Calculated properties

| compound | space group | method | conventional cell volume (Z = 1) [Å³] | volume per atom [Å³] |
|---|---|---|---|---|
| Sr<sub>2</sub>BiNbO<sub>6</sub> | P4/mmm | PBE | 155.8 | 15.58 |